First-principles data

## YAlGe [P-6m2]
RPA@r2SCAN results
formation energy: -0.68 eV/atom

## ZnNiP2O7 [P2_1/c]
r2SCAN+U results
formation energy: -2.19 eV/atom

## NaBa2Fe2N3 [C2/c]
MACE-MPA-0 (machine-learned potential) results
formation energy: -0.37 eV/atom

## KTiTe2 [P2/c]
r2SCAN meta-GGA results
formation energy: -1.04 eV/atom

## YCuGa2Al4 [P4/mmm]
MACE-MPA-0 (machine-learned potential) results
formation energy: -0.35 eV/atom

## Ba3SrFe2O6 [C2]
r2SCAN meta-GGA results
formation energy: -2.41 eV/atom

## Tb5CoSb2 [Pnma]
r2SCAN+rVV10 results
formation energy: -0.82 eV/atom

## BaLaScZrO6 [Pmc21]
r2SCAN meta-GGA results
formation energy: -3.69 eV/atom

## CaYAg4 [Cmmm]
r2SCAN meta-GGA results
formation energy: -0.26 eV/atom

## Pd6AuCu2Sn3 [Pmmm]
DFT (PBEsol) results
formation energy: -0.39 eV/atom

## LiAgPdF6 [P-31c]
r2SCAN meta-GGA results
formation energy: -1.86 eV/atom

## Ag5Al [P-62m]
LDA+SOC results
remark: doubtful: it includes the strain energy of another functional's geometry
formation energy: -0.06 eV/atom

## Sc4BAs2 [I4/mmm]
PET-OMAD-S (machine-learned potential) results
formation energy: -0.86 eV/atom

## InHgBi2Sb2 [Pm]
HSE06 hybrid DFT results
formation energy: 0.06 eV/atom

## Y3Mo2N6 [I4/mmm]
r2SCAN meta-GGA results
formation energy: -1.21 eV/atom

## Fe4OF7 [Cmc2_1]
r2SCAN+U results
formation energy: -2.40 eV/atom

## LiAgO [F-43m]
r2SCAN meta-GGA results
formation energy: -0.72 eV/atom

## V6SnSb [Pm-3]
r2SCAN meta-GGA results
formation energy: -0.20 eV/atom

## Nb5Cr4Mn [P4/mmm]
r2SCAN meta-GGA results
formation energy: 0.14 eV/atom

## Mo4Se5Te3 [Cm]
mBEEF results
remark: doubtful: it includes the strain energy of another functional's geometry
formation energy: -0.46 eV/atom

## InB4P5 [R3m]
DFT (PBEsol) results
formation energy: -0.22 eV/atom

## Ca2Si3GeO10 [P-1]
vdW-DF-cx results
remark: doubtful: it includes the strain energy of another functional's geometry
formation energy: -2.87 eV/atom

## KTbSnCl6 [P-31c]
r2SCAN+rVV10 results
formation energy: -2.11 eV/atom

## Be4MnO5 [Cmc2_1]
r2SCAN+U results
formation energy: -2.77 eV/atom

## NaScS2 [R-3m]
r2SCAN+rVV10 results
formation energy: -2.03 eV/atom

## chalcopyrite CuGaS2 [I-42d]
PET-OMAD-S (machine-learned potential) results
formation energy: -0.62 eV/atom

## Cs3NbOS3 [R3m]
r2SCAN+rVV10 results
formation energy: -1.75 eV/atom

## Ca2CdAuZn4 [Pm]
DFT (PBEsol) results
remark: doubtful: it relaxed to a cell whose proportions differ from the given one's by over 8%
formation energy: -0.33 eV/atom

## Ca2Sc2Bi2S [I4/mmm]
r2SCAN+rVV10 results
formation energy: -1.24 eV/atom

## Ca2Pt4SnSb3 [P-4m2]
r2SCAN meta-GGA results
formation energy: -0.78 eV/atom

## FeIr4Zn [P4/mmm]
MACE-MPA-0 (machine-learned potential) results
remark: not the ground state
formation energy: -0.04 eV/atom

## A15 Mo3Sn
DFT (PBEsol) results
formation energy: 0.02 eV/atom